Within DFT-PBEsol, PdRh₃ (I4/mmm, #139) is found to have a basal-plane ρ_e-ph at 300 K of 8.114 uOhm cm, a c-axis ρ_e-ph at 300 K of 11.54 uOhm cm, an electron-phonon coupling strength λ of 0.383 and an average distance an electron travels between collisions at 300 K of 5.764 nm.
Ag2InTeSe4 (I-4m2) was studied in DFT-r2SCAN, where its abs. cross section per particle volume (small sphere in water, 400–700 nm) equals 21 μm²/μm³ and its abs. cross section per particle volume (small sphere in water, 700–1350 nm) equals 5.5 μm²/μm³.
Within DFT-r2SCAN, pyrochlore O₇Sm₂Tc₂ is found to have a mean Tc spin magnetic moment including the spin polarization it induces of 2.81 Bohr magnetons.
GeO₆SrTe (P312, #149) (at T = 300 K) was studied in DFT-r2SCAN, where its median free path of the heat carriers equals 35 nm, its median phonon group velocity (heat-carrying modes) equals 3.1 km s⁻¹ and its median τ_ph (heat carriers) equals 12 ps.
Within r2SCAN+rVV10, the (011̄2) face of Be₂CaF₆H₆N₂ (P3̄, #147) is found to have a specific surface energy of 0.46 J/m².
Within r2SCAN+rVV10, AgTbTe₂ (P4̄2₁m, #113) is found to have an upper limit of the phonon spectrum of 172 cm⁻¹, a highest zone-center longitudinal optical phonon frequency of 172 cm⁻¹, a phonon band center of 93 cm⁻¹, a Θ_D from the first moment of the phonon DOS of 178 K, a widest phononic band gap of 0 cm⁻¹ and a vibrational energy at 0 K of 17.2 meV per atom.
Within DFT-r2SCAN, HfSi2 (Cmcm) (on the lattice of NbSi2) is found to have a wavenumber of the lowest-lying optical phonon at the Brillouin zone centre (negative if imaginary) of 132.3 cm⁻¹.
O₆Sr₂TaW (Fm3̄m, #225) was studied in r2SCAN+U, where its E_above_hull equals 74 meV per atom and its crystal density equals 7.95 g cm⁻³.
Be₃Hg₂S₅ (R3m, #160) was studied in DFT-HSE06, where its average volume per atom equals 18.4 Å^3/atom.
CuF₈NaTl₂ (P1̄, #2) was studied in r2SCAN+U, where its average volume per atom equals 13.8 Å^3/atom.
Y3Ga2Te2 (P-6m2) was studied in r2SCAN+rVV10 (remark: the magnetic order is undecided), where its total magnetic moment per atom equals 0.00 μB per atom.
K₃Zr(SO₄)F₅·H₂O (P2₁/c, #14) was studied in r2SCAN + SOC, where its valence-band spin splitting Δ_v equals 0.00 meV, its α (VB spin splitting) equals 0.00 eV Å, its energy separation of the spin-split conduction bands equals 0.00 meV and its CB spin-splitting coefficient α equals 0.00 eV Å.